| Compound | Symmetry | Case | Method | Result |
|---|---|---|---|---|
| Cu2AlBS4 | I-4 | hole transport | r2SCAN + spin-orbit coupling | largest ratio of power factor to scattering time at 300 K 22 ×10¹⁰ W/(m K² s); largest ratio of power factor to scattering time at 600 K 40 ×10¹⁰ W/(m K² s); largest ratio of power factor to scattering time at 900 K 46 ×10¹⁰ W/(m K² s) |
| CuAgAu | C2/m | - | r2SCAN | total DOS at the Fermi energy calculated with SOC 0.26 per eV per atom |
| Sr3Hf2ZrAs6 | C2/m | - | r2SCAN | mean atomic volume 24.8 Å³/atom |
| Pd5Sn | C2/m | +3% biaxial strain in the (010) plane | r2SCAN | electronic density of states near the Fermi level (within about 0.2 eV) 0.648 states/eV per atom; strain energy 11.14 meV atom⁻¹; average in-plane stress (σxx + σyy)/2 (tensile > 0) 3.231 GPa |